DFT results

Crystal, Space group, Method, m_e* [m0]
C₄H₄BaO₆ (barium tartrate), No. 19, r²SCAN+rVV10, 4.40